First-principles data

r2SCAN run on monazite-type LaAsO4 (P21/c), at 300 K finished: cubic anharmonicity of the forces at classical thermal amplitudes as a percentage of the harmonic term = 16, 4ph percentage of the scattering rate of heat-carrying modes = 10, wave-like tunneling share of κL in percent = 14
GW (G0W0@HSE06) run on CuIn2AsTe2 (I-4m2) finished: quasiparticle residue at the top of the valence band = 0.75, Z(CBM) = 0.78
r2SCAN+rVV10 with HSE06 band edges run on Al2 Mg2 Se5 (P-3m1), Tb substitutional on Mg (Tb_Mg), at the allowed chemical potentials that minimize its formation energy (remark: further charges may be stable) finished: formation energy with the Fermi level at midgap = -0.23 eV
r2SCAN run on Nb2 Ta5 (I4/mmm) finished: elastic tensor component C11 = 268 GPa, elastic tensor component C12 = 157 GPa, elastic tensor component C13 = 158 GPa, elastic tensor component C33 = 272 GPa, elastic tensor component C44 = 42.6 GPa, elastic tensor component C66 = 56.7 GPa
r2SCAN + spin-orbit coupling run on HfCoNiAl (F-43m) finished: spin-only magnetisation = 0.41 T
r2SCAN run on Hf3 Mn4 Ta1 (P4/mmm) finished: ΔEf = -0.02 eV atom⁻¹
r2SCAN run on Ga1 Nb6 Pt1 (Pm-3) finished: magnetic moment at the Nb site = 0.09 μ_B, magnetic moment at the Pt site = 0.09 μ_B
HSE06 run on Ca2 Cu1 Ga1 Rh1 (Imm2) finished: ΔEf = -0.51 eV atom⁻¹
PBEsol run on Au1 In2 Ti1 (P4/mmm) (remark: without LO-TO splitting) finished: highest-frequency Γ mode without LO–TO splitting = 227 1/cm
PBEsol run on delafossite YCuO2 (R-3m) finished: unit-cell parameter a = 3.514 angstrom, unit-cell edge length c = 16.89 angstrom, density ρ = 5.087 g cm⁻³, avg. NN distance rNN = 1.917 angstrom, closest atom–atom distance = 1.800 angstrom [experiment: a = 3.533, c = 17.136 Å (delafossite)]
r2SCAN run on BaLa4Al5 (P4/mmm) finished: real permittivity ε′ at 633 nm = -3.7, optical dielectric constant (imaginary part, 633 nm) = 23
r2SCAN+U run on CaV2O4 (Fddd) finished: mean onsite force constant of the calcium atoms = 179 N/m, mean onsite force constant of the vanadium atoms = 288 N/m, mean onsite force constant of the oxygen atoms = 197 N/m